{"compound": "CsRu2P2", "space_group": "I4/mmm", "method": "r²SCAN+rVV10", "unit cell volume (10 atoms) [Å³]": 224.5}
{"compound": "L12 VNi3", "space_group": "Pm-3m", "method": "hybrid DFT (HSE06)", "unit cell volume (4 atoms) [Å³]": 44.36}
{"compound": "In4AlSb5", "space_group": "R3m", "method": "DFT (r2SCAN)", "unit cell volume (hexagonal axes, 30 atoms) [Å³]": 1020}
{"compound": "chalcopyrite ZnGeAs2", "method": "DFT-LDA", "unit cell volume (Z = 4) [Å³]": 347.5}